First-principles data

- lanthanum disilicide (P6/mmm): r²SCAN volume 22 Å³ per atom
- V₅Cr₄Fe (P4/mmm): r²SCAN interband ε2 (3 eV) 31, interband ε2 (5 eV) 9.4
- Ba₃SrSb₂O₉ (P-1): r²SCAN mean phonon frequency (Ba) 87 cm-1, mean phonon frequency (Sr) 172 cm-1, mean phonon frequency (Sb) 237 cm-1, mean phonon frequency (O) 389 cm-1
- RbI₃O₈ (P-4): r2SCAN+rVV10 energy of formation -0.6 eV per atom
- YScSe₃ (C2/m), Co at the Sc position, Wyckoff site 2a, (x, y, z) = (0, 0, 0), atomic chemical potentials minimizing the defect formation energy: r2SCAN+rVV10 with HSE06 band edges formation energy with Fermi level in mid gap 1.05 eV
- a-Si₃₁.₇Sr₂.₄O₆₅.₉: r2SCAN+rVV10 (remark: a learned potential made the glass; the cells have voids) density 2.37 g/cm³
- cubic barium zirconate: rev-vdW-DF2 elastic constant C33 312 GPa, elastic constant C44 86.4 GPa, elastic constant C66 86.4 GPa
- LiMnVO₄ (Cmcm): Boltzmann equation in r2SCAN+U share of the lattice thermal conductivity that is tunnelling between modes at 300 K by the Boltzmann equation in r2SCAN+U 7.00 %, mean width of the phonons, as a share of their frequency, at 300 K by the Boltzmann equation in r2SCAN+U 4.20 %
- Cu3MoO6 (P-1): r²SCAN volume 11 Å³ per atom
- a-Si₁₅.₄Mg₁₄.₅Y₉.₄Ti₃.₄O₃₉.₅N₁₇.₈: r²SCAN (remark: a learned potential made the glass) formation energy -2.537 eV/atom
- KGdBeSe3 (Cmcm): r2SCAN+rVV10 shifted to the HSE06 gap refractive index at 589 nm (along a) 2.49, refractive index at 589 nm (along b) 2.30, refractive index at 589 nm (along c) 2.47
- CsDyCdTe₃ (Cmcm): r2SCAN+rVV10 shear modulus 14.7 GPa, Young's modulus 36.2 GPa, Poisson ratio 0.23, density 5.95 g/cm³, hydrostatic bulk modulus 20.9 GPa, universal anisotropy index 0.94 [measured: density 5.956 g/cm³ (orthorhombic, calculated from X-ray cell)]
- La₂Ti₄O₁₁ (C2/c): r2SCAN shifted to the HSE06 gap refractive index at long wavelengths 2.14, electronic permittivity 4.56, refractive index at 589 nm 2.19, birefringence at long wavelengths 0.057, birefringence at 589 nm 0.064, Abbe number 28
- YInSe₂ (R3m), neutral In antisite on the Se site (3-fold site), 28-atom host supercell, chemical potentials taken from the elemental phases: PBEsol (remark: doubtful: a label or description may not fit the structure that was computed) defect formation energy 3.6 eV
- MoRu₆Co₃ (P3m1), +3% biaxial strain in (10-10), no Poisson relaxation: HSE06 net moment 0.7 μB per atom
- Ba2ZnN2 (I4/mmm), temperature: 300: r²SCAN lattice thermal conductivity in its best direction at 300 K by the Boltzmann equation in r2SCAN 3.22 W/(m K), mean lattice thermal conductivity with one isotope of each element at 300 K by the Boltzmann equation in r2SCAN 2.80 W/(m K), share of the heat-carrying phonons' scattering that is by four-phonon collisions at 300 K by the Boltzmann equation in r2SCAN 15.2 %, free path beyond which half of the heat is carried at 300 K by the Boltzmann equation in r2SCAN 7.7 nm, lattice thermal conductivity along a at 300 K by the Boltzmann equation in r2SCAN 2.56 W/(m K), lattice thermal conductivity along b at 300 K by the Boltzmann equation in r2SCAN 2.56 W/(m K)
- zinc diphosphide (Pna2₁): r²SCAN (remark: signs depend on the cell's orientation) second-harmonic coefficient (d32) -35.4 pm/V, second-harmonic coefficient (d33) -28.2 pm/V, second-harmonic coefficient (d31) 19.0 pm/V
- Tl₂NiFeF₆ (I4/mmm): r2SCAN+U magnetisation 0.16 T
- AsTeS2 (P1): r2SCAN+rVV10 electron mass (at 5° from b) 0.15 m_e, electron mass (at 6° from the normal to the bc plane) 1.4 m_e, electron mass (at 4° from c) 2.7 m_e
- lead cobalt tungstate (C2/m): r2SCAN+U nearest neighbours (W–O) 1.92 Å, nearest neighbours (Co–O) 2.11 Å, nearest neighbours (Pb–O) 2.59 Å
- Cu₂MgSnTe₄ (Pmn2₁): r2SCAN+rVV10 shifted to the HSE06 gap calculated onset above band gap 0.10 eV, onset of direct absorption at 10 per μm 1.65 eV, direct absorption at 589 nm 17 per μm, efficiency of an ideal solar cell 0.5 μm thick by direct absorption 28.5 %
- Rh2MoO6 (P42/mnm): HSE06 with spin–orbit coupling hole mass in the heaviest direction 2.7 m_e, hole density of states mass 5.3 m_e, effective density of valence states at 300 K 3.1e+20 per cm³
- K₃In₂Sb₃ (Cmcm): r2SCAN+rVV10 mean Bader basin volume (K) 23.2 Å³, mean Bader basin volume (In) 28.2 Å³, mean Bader basin volume (Sb) 48.5 Å³
- FeNiPd₄ (C2/m): r2SCAN with spin–orbit coupling magnetic anisotropy constant 0.98 MJ/m³, magnetic anisotropy energy 0.26 meV per magnetic atom, magnetic anisotropy field 3.2 T, magnetic hardness parameter 1.46, bound on the energy product 114 kJ/m³, spin magnetisation 0.76 T
- La₃Pd₁₂Ga (P4/mmm): r²SCAN interband ε2 (0.5 eV) 32, interband ε2 (0.75 eV) 31, interband ε2 (1 eV) 16, interband ε2 (1.25 eV) 11, interband ε2 (1.5 eV) 13, interband ε2 (2 eV) 20
- Ho2Cu(SO4)2(TeO3)2 (P-1): r²SCAN rms displacement at 298 K (O, a) 0.103 Å, rms displacement at 298 K (O, b) 0.103 Å, rms displacement at 298 K (O, c) 0.102 Å
- Ca4LaO(BO3)3 (Cm), Li on Ca's site, site 4b at 0.13 0.32 0.34: r2SCAN with HSE06 band edges (remark: further charges may be stable) unpaired electrons (charge 0) 1, unpaired electrons (charge -1) 0.00
- SrIr2Si2 (I4/mmm): HSE06 (remark: doubtful: it includes the strain energy of another functional's geometry) energy of formation -1.0 eV per atom
- AuAlO₂ (Pna2₁): HSE06 calculated smallest direct gap 3.165 eV, hole mass (harmonic mean over directions) 1.625 m_e
- Sc₂HfSiO₇ (Cm), neutral Hf vacancy, 44-atom host supercell: TM net spin moment of the cell 4 μB, largest spin moment on one atom 0.741 μB
- L12 FeNi₃, magnesium dissolved at low concentration: r²SCAN (remark: it replaces Fe; with a chemical potential of -0.51 eV for the replaced atom) heat of solution from its element -0.30 eV
- RbCaF₃(100) covered by MgSe₂(100): r2SCAN+rVV10 work of separation 0.52 J/m², shortest distance across 1.97 Å, interface dipole 2.19 eV